Computed values

## CrHgO<sub>4</sub> in Cmcm, No. 63
r²SCAN+rVV10 results
mass density: 6.02 g/cc
decomposition energy (negative if stable): 11 meV/atom
cohesive energy E<sub>c</sub>: 3.99 eV/atom
experiment: CrHgO4 (monoclinic): density 6.06 g/cm³ (298 K)

## Co<sub>3</sub>Cs<sub>2</sub>S<sub>4</sub> in Ibam, No. 72
r²SCAN results
mass density: 4.29 g/cc
decomposition energy (negative if stable): -46 meV/atom
cohesive energy E<sub>c</sub>: 3.90 eV/atom

## AuCs<sub>2</sub>CuS<sub>4</sub> in Amm2, No. 38
r²SCAN results
mass density: 3.69 g/cc
decomposition energy (negative if stable): 46 meV/atom
cohesive energy E<sub>c</sub>: 3.26 eV/atom

## CrO<sub>4</sub>SiSr in C2/c, No. 15
r²SCAN results
mass density: 4.08 g/cc
decomposition energy (negative if stable): 87 meV/atom
cohesive energy E<sub>c</sub>: 5.87 eV/atom

## As<sub>2</sub>CoRuSr in I-4m2, No. 119
r²SCAN results
mass density: 6.92 g/cc
decomposition energy (negative if stable): 21 meV/atom
cohesive energy E<sub>c</sub>: 4.38 eV/atom
density of states at the Fermi energy: 0.40 per eV per atom

## CoCs<sub>2</sub>O<sub>3</sub> in Cmcm, No. 63
r²SCAN+U results
mass density: 4.61 g/cc

## CdF<sub>4</sub>Sn in Aem2, No. 39
r²SCAN results
mass density: 5.62 g/cc
decomposition energy (negative if stable): 28 meV/atom
cohesive energy E<sub>c</sub>: 3.73 eV/atom

## cinnabar (HgS) in P3221
r²SCAN results
mass density: 7.62 g/cc
cohesive energy E<sub>c</sub>: 1.95 eV/atom
experiment: density 8.1 g/cm³ (cinnabar); HgS (phase not stated): cohesive energy 95 kcal/mol

## Zr2SnB in P63/mmc
r²SCAN results
mass density: 6.67 g/cc
cohesive energy E<sub>c</sub>: 5.88 eV/atom
density of states at the Fermi energy: 0.266 per eV per atom

## Ca3BN4 in Cmmm
GGA-PBEsol results
mass density: 2.79 g/cc
density of states at the Fermi energy: 0.10 per eV per atom

## Hg3GeF6 in R-3
optB86b-vdW results
mass density: 7.65 g/cc
decomposition energy (negative if stable): -20 meV/atom

## RuNiSi2 in P4/mmm
r²SCAN results
mass density: 7.668 g/cc
mean nearest-neighbour (NN) spacing: 2.454 Å
unit-cell edge length a: 2.908 Å
lattice parameter c: 5.529 Å
mean distance d<sub>avg</sub> of the 8 nearest atoms from the Ni site: 2.429 Å

## elpasolite-type AlF<sub>6</sub>NaRb<sub>2</sub>
GGA-PBE results
mass density: 3.68 g/cc
decomposition energy (negative if stable): -33 meV/atom
cohesive energy E<sub>c</sub>: 4.46 eV/atom

## Fe<sub>8</sub>Ge<sub>3</sub>O<sub>16</sub> in Cm, No. 8
r²SCAN+U results
mass density: 5.12 g/cc
decomposition energy (negative if stable): 50 meV/atom

## NiS<sub>6</sub>Ti<sub>3</sub> in R-3, No. 148
r²SCAN results
mass density: 3.82 g/cc
decomposition energy (negative if stable): -2 meV/atom
cohesive energy E<sub>c</sub>: 5.04 eV/atom
density of states at the Fermi energy: 0.42 per eV per atom

## Cl<sub>20</sub>Cs<sub>10</sub>Cu<sub>9</sub> in P-1, No. 2
r²SCAN results
mass density: 3.25 g/cc
decomposition energy (negative if stable): 29 meV/atom
cohesive energy E<sub>c</sub>: 3.21 eV/atom